Calculated properties

At the r2SCAN+U level, PtFeBiO$_6$ (P-31c, #163) shows a mean Bader effective charge Q$_B$ of Bi of 2.47 e, a mean Bader effective charge Q$_B$ of Fe of 1.96 e, a mean Bader effective charge Q$_B$ of Pt of 1.73 e and a mean Bader effective charge Q$_B$ of O of -1.03 e.

At the DFT-r2SCAN level, Sc$_4$GeSiC$_2$ (P-6m2, #187) shows a mean Bader effective charge Q$_B$ of Sc of 1.67 e, a mean Bader effective charge Q$_B$ of Ge of -1.14 e, a mean Bader effective charge Q$_B$ of Si of -1.18 e and a mean Bader effective charge Q$_B$ of C of -2.19 e.

According to DFT-r2SCAN, SnInIr$_2$Mg$_4$ (P-6m2, #187) has a mean Bader effective charge Q$_B$ of Mg of 1.54 e, a mean Bader effective charge Q$_B$ of Ir of -3.03 e, a mean Bader effective charge Q$_B$ of In of -0.01 e and a mean Bader effective charge Q$_B$ of Sn of -0.08 e.

According to DFT-r2SCAN, ZnMg$_4$Ca (Pmma, #51) has a mean Bader effective charge Q$_B$ of Ca of 1.29 e, a mean Bader effective charge Q$_B$ of Mg of 0.61 e and a mean Bader effective charge Q$_B$ of Zn of -3.74 e.

At the r2SCAN+rVV10 level, NbBaNaSe$_4$ (P2$_1$/m, #11) shows a mean Bader effective charge Q$_B$ of Na of 0.88 e, a mean Bader effective charge Q$_B$ of Ba of 1.49 e, a mean Bader effective charge Q$_B$ of Nb of 1.69 e and a mean Bader effective charge Q$_B$ of Se of -1.01 e.

According to r2SCAN+U, Ca2MnVO7 (Cm) has a mean Bader effective charge Q$_B$ of Ca of 1.65 e, a mean Bader effective charge Q$_B$ of Mn of 2.03 e, a mean Bader effective charge Q$_B$ of V of 2.30 e and a mean Bader effective charge Q$_B$ of O of -1.09 e.

According to r2SCAN+rVV10, Si$_3$CCl$_8$ (P-1, #2) has a mean Bader effective charge Q$_B$ of Si of 2.94 e, a mean Bader effective charge Q$_B$ of C of -2.77 e and a mean Bader effective charge Q$_B$ of Cl of -0.76 e.

According to r2SCAN+U, PuNaCl$_4$ (P4/mmm, #123) has a mean Bader effective charge Q$_B$ of Na of 0.90 e, a mean Bader effective charge Q$_B$ of Pu of 2.10 e and a mean Bader effective charge Q$_B$ of Cl of -0.75 e.